Computed values

According to r2SCAN with HSE06 band edges, a manganese-for-zinc substitution (Mn(Zn)) in wurtzite ZnO (P6₃mc) has an unpaired-electron count n_unp at a net charge of +3 of 2, an unpaired-electron count n_unp at a net charge of +2 of 3, an unpaired-electron count n_unp at a net charge of +1 of 4 and an unpaired-electron count n_unp at a net charge of 0 of 5.
According to r2SCAN+rVV10 with HSE06 band edges, potassium on the gold site (K(Au)) in K₃Au₃Sb₂ (R3̄m) has an unpaired-electron count n_unp at a net charge of +1 of 1 and an unpaired-electron count n_unp at a net charge of 0 of 0.00.
According to r2SCAN+rVV10 with HSE06 band edges, the mercury vacancy (V(Hg)) in ordered Mg₀.₅Hg₀.₅SnP₂ (I4̄) (remark: further charges may be stable) has an unpaired-electron count n_unp at a net charge of +2 of 0.00, an unpaired-electron count n_unp at a net charge of +1 of 1 and an unpaired-electron count n_unp at a net charge of -2 of 0.00.
At the r2SCAN+rVV10 with HSE06 band edges level, fluorine on the oxygen site (F(O)) in WOF₄ (I4) (remark: further charges may be stable; Its formation energy is below zero at every Fermi level, so either the crystal takes up this defect in bulk, or a competing phase that would limit it isn't listed) shows an unpaired-electron count n_unp at a net charge of +1 of 0.00 and an unpaired-electron count n_unp at a net charge of 0 of 1.
At the r2SCAN with HSE06 band edges level, a nitrogen-for-oxygen substitution (N(O)) in orthorhombic LaGaO₃ (site 8d at 0.23 0.54 0.73) shows an unpaired-electron count n_unp at a net charge of +3 of 0.00, an unpaired-electron count n_unp at a net charge of +1 of 0.00, an unpaired-electron count n_unp at a net charge of 0 of 1 and an unpaired-electron count n_unp at a net charge of -1 of 0.00.
According to r2SCAN with HSE06 band edges, Ba vacancy in Ba2ZrTiO6 (Fm-3m) has an unpaired-electron count n_unp at a net charge of +2 of 0.00, an unpaired-electron count n_unp at a net charge of +1 of 1, an unpaired-electron count n_unp at a net charge of 0 of 0.00 and an unpaired-electron count n_unp at a net charge of -2 of 0.00.
At the r2SCAN with HSE06 band edges level, interstitial Mo in beta-HfMo2O8 (C2/c) shows an unpaired-electron count n_unp at a net charge of +6 of 0.00 and an unpaired-electron count n_unp at a net charge of +5 of 1.
According to r2SCAN+rVV10 with HSE06 band edges, the sulfur vacancy (V(S)) in ordered GeSe₀.₇₅S₀.₂₅ (P1̄) has an unpaired-electron count n_unp at a net charge of +2 of 0.00, an unpaired-electron count n_unp at a net charge of 0 of 0.00, an unpaired-electron count n_unp at a net charge of -1 of 1 and an unpaired-electron count n_unp at a net charge of -2 of 0.00.
According to r2SCAN with HSE06 band edges, an aluminum-for-magnesium substitution (Al(Mg)) in Mg₃V₂O₈ (R3̄m) (remark: further charges may be stable) has an unpaired-electron count n_unp at a net charge of +1 of 0.00 and an unpaired-electron count n_unp at a net charge of 0 of 1.
According to r2SCAN with HSE06 band edges, a zirconium-for-lutetium substitution (Zr(Lu)) in SrLu₂O₄ (Pnma) (site 4c at 0.08 0.25 0.89) (remark: further charges may be stable) has an unpaired-electron count n_unp at a net charge of +1 of 0.00 and an unpaired-electron count n_unp at a net charge of 0 of 1.
According to r2SCAN with HSE06 band edges, interstitial O in Zn2SiO4-III (Pnma) has an unpaired-electron count n_unp at a net charge of +1 of 1, an unpaired-electron count n_unp at a net charge of 0 of 0.00, an unpaired-electron count n_unp at a net charge of -1 of 1 and an unpaired-electron count n_unp at a net charge of -2 of 0.00.
At the r2SCAN with HSE06 band edges level, a carbon-for-arsenic substitution (C(As)) in Ta₄Co₅As₅ (I4̄) (site 8g at 0.09 0.21 0.75) shows an unpaired-electron count n_unp at a net charge of 0 of 1 and an unpaired-electron count n_unp at a net charge of -1 of 0.00.
According to r2SCAN+rVV10 with HSE06 band edges, an indium-for-cadmium substitution (In(Cd)) in ordered Cd₀.₅Zn₀.₅Te (P4̄m2) has an unpaired-electron count n_unp at a net charge of +1 of 0.00, an unpaired-electron count n_unp at a net charge of 0 of 1 and an unpaired-electron count n_unp at a net charge of -1 of 0.00.
At the r2SCAN with HSE06 band edges level, a magnesium-for-aluminum substitution (Mg(Al)) in α-Al₂O₃ (R3̄c) (remark: further charges may be stable) shows an unpaired-electron count n_unp at a net charge of 0 of 1 and an unpaired-electron count n_unp at a net charge of -1 of 0.00.
According to r2SCAN with HSE06 band edges, a phosphorus-for-sulfur substitution (P(S)) in NaCl-type CdS has an unpaired-electron count n_unp at a net charge of +3 of 0.00, an unpaired-electron count n_unp at a net charge of +1 of 0.00, an unpaired-electron count n_unp at a net charge of 0 of 1 and an unpaired-electron count n_unp at a net charge of -1 of 0.00.
According to r2SCAN with HSE06 band edges, an aluminum-for-magnesium substitution (Al(Mg)) in corundum-type Mg₄Nb₂O₉ (site 4d at 1/3 2/3 0.31) (remark: further charges may be stable) has an unpaired-electron count n_unp at a net charge of +1 of 0.00 and an unpaired-electron count n_unp at a net charge of 0 of 1.